Computed values

| compound | symmetry | functional | result |
|---|---|---|---|
| AlB2-type TiB2 | - | PBEsol | conventional cell volume 25.15 Å³; number of atoms in the cell 3 |
| M'-YTaO4 | - | BEEF-vdW | unit cell volume (Z = 2) 152.3 Å³ |
| O3-NaRhO2 | R-3m | PBEsol | cell volume V (hexagonal axes) 128.6 Å³; number of atoms in the cell 12 |
| Pb2HfZrO6 (lead hafnium zirconium oxide) | P4/mmm, No. 123 | MACE-MPA-0 (machine-learned potential) | unit cell volume (10 atoms) 146.3 Å³ |
| CSe2 | P42/mnm | rVV10 | volume of the unit cell 174.4 Å³; number of atoms in the cell 6 |
| Sn2Pb2SSe3 | P3m1, No. 156 | MACE-MPA-0 (machine-learned potential) | unit cell volume 279.2 Å³; number of atoms in the cell 8 |
| Mo3RuCN3 | P3m1, No. 156 | PBEsol | volume of the unit cell (Z = 1) 79.31 Å³ |
| BiCo2GaO5 (bismuth cobalt gallium oxide) | Pca2_1, No. 29 | r²SCAN+U+rVV10 | conventional cell volume 509.0 Å³; number of formula units Z 4 |
| LiCuO2 (lithium copper oxide) | Cmcm, No. 63 | r²SCAN+rVV10 | volume of the conventional unit cell (Z = 4) 164.2 Å³ |
| C2H2N2O | Pnma, No. 62 | r²SCAN+D3(BJ)-ATM | cell volume V (28 atoms) 306.4 Å³ |
| Pb2(BO3)I | P321, No. 150 | r2SCAN | unit cell volume (Z = 1) 159.7 Å³ |
| Li3AgSe2 (lithium silver selenide) | Ibam, No. 72 | r2SCAN | cell volume V (Z = 4) 474.0 Å³ |